| crystal | theory | remark | vibrational entropy S_vib at 300 K [k_B per atom] | zero-point vibrational energy (ZPVE) [meV per atom] |
|---|---|---|---|---|
| melt-quenched amorphous As₁₂Ge₃₂Se₂₈Te₂₈ | r²SCAN+rVV10 | a learned potential made the glass | 5.11 | 24.9 |